Simulation summary

ZrGeTe3Se in Cmc21 was studied in r2SCAN and r2SCAN+rVV10, where its highest polar longitudinal frequency equals 251 cm-1.